First-principles data

hybrid DFT (HSE06) predicts that MgAuInTe₃ (P1, no. 1) has a unit cell volume of 200.7 Å³, a number of atoms in the cell of 6 and a volume per atom of 33.45 Å³. optB86b-vdW gives zinc-blende GaSb a unit cell volume of 234.0 Å³ and a number of formula units Z of 4. PET-OMat-S (machine-learned potential) predicts that LuAl₃N₄ (P3m1, no. 156) has a unit cell volume (Z = 1) of 96.76 Å³. DFT (r2SCAN) gives RbAlTiO₄ (Pna2₁, no. 33) a unit cell volume of 477.1 Å³ and a number of formula units Z of 4. DFT (r2SCAN) predicts that InGa₂AlO₆ (Pbcn, no. 60) has a unit cell volume (40 atoms) of 435.2 Å³. DFT (r2SCAN) predicts that CaCdGe (P-62m, no. 189) has a unit cell volume of 206.6 Å³ and a number of formula units Z of 3. DFT (r2SCAN) predicts that MgCdS2 (P-4m2) has a unit cell volume of 95.92 Å³ and a number of atoms in the cell of 4. r2SCAN+rVV10 predicts that Li₂C₅O₅·2H₂O (C2/c, no. 15) has a unit cell volume (72 atoms) of 690.5 Å³. DFT (r2SCAN) predicts that SrAuBi (F-43m, no. 216) has a unit cell volume of 363.3 Å³ and a number of atoms in the cell of 12. r2SCAN+D3(BJ) gives LiYO₂ (P4/nmm, no. 129) a unit cell volume of 97.55 Å³ and a number of formula units Z of 2. DFT (r2SCAN) predicts that BaSrInRh₃O₈ (R3m, no. 160) has a unit cell volume (hexagonal axes) of 621.0 Å³ and a number of atoms in the cell of 42. PET-OMat-S (machine-learned potential) gives GaNbO₄ (F-43m, no. 216) a unit cell volume (Z = 4) of 621.9 Å³. PBEsol+D3(BJ) predicts that defect chalcopyrite HgGa₂Te₄ has a unit cell volume of 413.9 Å³, a number of formula units Z of 2 and a volume per atom of 29.57 Å³. DFT (r2SCAN) gives Au₅SnSb (P4/mmm, no. 123) a unit cell volume of 144.6 Å³ and a number of formula units Z of 1. DFT (r2SCAN) predicts that rock-salt HfC (Fm-3m) has a unit cell volume of 99.52 Å³ and a number of atoms in the cell of 8. DFT (PBEsol) gives CuPdAu₂In (P3m1, no. 156) a unit cell volume (Z = 1) of 88.37 Å³. MACE-MPA-0+D3(BJ) (machine-learned potential) predicts that ScSb₃STe₅ (Pm, no. 6) has a unit cell volume of 300.3 Å³, a number of formula units Z of 1 and a volume per atom of 30.03 Å³. DFT (PBEsol) gives SnSiO4 (Pc) a unit cell volume of 188.1 Å³ and a number of atoms in the cell of 12. DFT (r2SCAN) predicts that Y₃Mg₃Ir₂Zn (P-62m, no. 189) has a unit cell volume (Z = 1) of 188.7 Å³. DFT (r2SCAN) gives TaNb6Mo5 (Cmmm) a unit cell volume (24 atoms) of 405.1 Å³. DFT (r2SCAN) predicts that AlHfBO₅ (P2₁2₁2₁, no. 19) has a unit cell volume (32 atoms) of 323.8 Å³. DFT (r2SCAN) predicts that Pr₂Co₁₂P₇ (P-6, no. 174) has a unit cell volume of 259.6 Å³ and a number of atoms in the cell of 21. r2SCAN+D3(BJ) predicts that C₁₆H₂₂Br₆F₂N₂Sn (P-1, no. 2) (remark: doubtful: the cell isn't fully relaxed) has a unit cell volume of 602.4 Å³ and a number of formula units Z of 1. DFT (PBEsol) predicts that ErCoAlGa (Cmc2₁, no. 36) has a unit cell volume (Z = 4) of 265.8 Å³.